crystal; symmetry; method; cell volume V [Å³]; number of formula units Z
RbAgFeF₆; Pnma, orthorhombic; r²SCAN+U; 555.1; 4